Simulation summary

La₃CuO₂S₃ in Pnma, Co replacing Cu
functional: r²SCAN with HSE06 band edges
remark: further charges may be stable
donor level (+/0) above Ev: 1.05 eV
donor level (+/0) below Ec: 0.78 eV

anorthite (CaAl2Si2O8) in P-1, electrons
functional: HSE06 + spin-orbit coupling
thermoelectric power at 600 K and a carrier density of 1e+18 cm⁻³: -486 uV/K
thermoelectric power at 600 K and a carrier density of 1e+19 cm⁻³: -290 uV/K
thermoelectric power at 600 K and a carrier density of 1e+20 cm⁻³: -118 uV/K